DFT results

Within DFT-r2SCAN, BeSe₂Zn (P4̄m2) is found to have a largest electro-optic tensor element rij of 1.07 pm/V, a largest EO figure of merit n³r of 15.6 pm/V and a largest electro-optic n³r normalised to the permittivity along the field of 1.80 pm/V.

Within DFT-HSE06, CdPbSe₃Sn (P3m1) is found to have a heat of formation of -0.5 eV per atom.